We ran r2SCAN on Sc4SbN3 in P63/mmc (at 300 K) and found that its median free path ℓ of the phonons that carry heat is 17 nm, its median speed of heat-carrying phonons is 2.9 km s⁻¹ and its median relaxation time of heat-carrying phonons is 5.7 ps. When half-Heusler ZrPdSn (at 300 K) is calculated with r2SCAN, the median free path ℓ of the phonons that carry heat is 47 nm, the median speed of heat-carrying phonons is 2.5 km s⁻¹ and the median relaxation time of heat-carrying phonons is 17 ps.